{"compound": "ZrPdAl", "space_group": "Pnma, no. 62", "method": "r²SCAN", "magnitude of the Pd quadrupole coupling constant [MHz]": 86.4, "highest NQR transition frequency for Pd [MHz]": 25.9, "zz component of the Al electric-field-gradient tensor in its principal axis system [×10²¹ V/m²]": 0.82, "aluminum electric field gradient (EFG) asymmetry parameter": 0.27, "magnitude of the Al quadrupole coupling constant [MHz]": 2.92, "highest NQR transition frequency for Al [MHz]": 0.864}
{"compound": "Sr4Cu2WMoO12", "space_group": "P4/m, no. 83", "method": "r²SCAN", "magnitude of the spin contribution to the copper magnetic moment in the presence of SOC [μ_B]": 0.67}
{"compound": "Si2C3", "space_group": "C2/m, no. 12", "method": "evGW0@r2SCAN", "calculated Eg (direct) [eV]": 2.351}
{"compound": "Ti2Rh2SbAs", "space_group": "Pm, no. 6", "system": "point defect S_{As}, on the 1b lattice site at 0.12, 0.5, 0.87", "method": "r2SCAN with HSE06 band edges", "(+/0) defect level above the top of the valence band [eV]": 1.48, "(+/0) defect level below the bottom of the conduction band [eV]": 0.01}
{"compound": "La3RuZn", "space_group": "P-1, no. 2", "method": "r²SCAN", "elastic stiffness constant C24 [GPa]": 3.1, "elastic stiffness constant C25 [GPa]": 3.0, "elastic stiffness constant C26 [GPa]": 9.4, "elastic stiffness constant C34 [GPa]": 1.5, "elastic stiffness constant C35 [GPa]": 2.3, "elastic stiffness constant C36 [GPa]": 4.1}
{"compound": "Nb4CrRu3", "space_group": "P4/mmm, no. 123", "method": "r²SCAN", "electronic density of states at the Fermi level N(EF) [per eV per atom]": 0.81}
{"compound": "Ti3Pd2Pt3", "space_group": "Immm", "method": "r²SCAN", "elastic stiffness constant C44 [GPa]": 49.0, "elastic stiffness constant C55 [GPa]": 98.8, "elastic stiffness constant C66 [GPa]": 105}
{"compound": "RbLiPdCl6", "space_group": "P312, no. 149", "method": "r2SCAN+rVV10", "in-plane (ab) hole effective mass [mₑ]": 7.6, "mh* along c [mₑ]": 8.7}
{"compound": "a-Ge–Si–S (32 at.% Ge, 33 at.% Si and 35 at.% S)", "method": "r2SCAN+rVV10", "remark": "a learned potential made the glass", "mass density (ρ) [g/cc]": 3.105, "Young's modulus (Y) [GPa]": 53.143, "average CN": 3.277, "bond length averaged over all bonds [Å]": 2.321, "formation energy relative to the pure elements [eV/atom]": -0.162}
{"compound": "ZnIn4As4S", "space_group": "R3m, no. 160", "method": "AM05", "remark": "doubtful: it includes the strain energy of another functional's geometry", "formation enthalpy [eV/atom]": -0.3}
{"compound": "RbHBrI", "space_group": "Pm", "system": "on the lattice of CsHBrI", "method": "HSE06+BSE", "Eb^exc of the direct-exciton ground state [eV]": 0.936, "excitation energy of the lowest-lying bright excitonic state [eV]": 3.603, "real part of the complex refractive index at 589 nm with excitonic effects": 1.949}
{"compound": "RuRh3In4", "space_group": "P4/mmm, no. 123", "method": "r²SCAN", "maximum ρλ over the transport axes [×10⁻¹⁶ Ω m²]": 23.4}
{"compound": "Mg2Al", "space_group": "Cmcm", "method": "r²SCAN", "zz component of the Al electric-field-gradient tensor in its principal axis system [×10²¹ V/m²]": -0.43, "aluminum electric field gradient (EFG) asymmetry parameter": 0.42, "magnitude of the Al quadrupole coupling constant [MHz]": 1.53, "highest NQR transition frequency for Al [MHz]": 0.444}
{"compound": "Ho3Ga5O12 garnet", "method": "r²SCAN", "remark": "4f levels left out", "ΔE_hull [meV atom⁻¹]": 0.0, "calculated density [g/cc]": 7.51}
{"compound": "I4/mmm TiH2(101) on Fm-3m LiCl(100)", "method": "r2SCAN+rVV10", "shortest interfacial contact distance [Å]": 2.65, "interface dipole barrier [eV]": 0.69}
{"compound": "AgMnSnTe3", "space_group": "P21/m, no. 11", "method": "r2SCAN+rVV10", "plasma energy [eV]": 2.01, "RMS Fermi velocity [×10⁵ m/s]": 4.14, "resistivity–mean free path product (ρλ) [×10⁻¹⁶ Ω m²]": 56.2, "minimum plasma frequency [eV]": 1.28, "ħω_p (max) [eV]": 2.40, "resistivity × MFP along the best axis [×10⁻¹⁶ Ω m²]": 43.0}